DFT results

Crystal & Symmetry & Functional & Remark & Result \\
\hline
Sc6BiSb & P-6m2 & PET-OMat-S (machine-learned potential) & - & cell volume (Z = 1) 185.3 Å³ \\
GeSiS$_{4}$ & #82 & DFT-PBEsol & - & cell volume 270.3 Å³; number of formula units Z 2 \\
half-Heusler PtScSb & - & r²SCAN+rVV10 & - & unit cell volume (Z = 4) 253.7 Å³ \\
PdNiMn$_{2}$ & #123 & SevenNet-l3i5 (machine-learned potential) & doubtful: it relaxed to a cell whose proportions differ from the given one's by over 8% & unit cell volume (4 atoms) 55.84 Å³; volume per atom 13.96 Å³ \\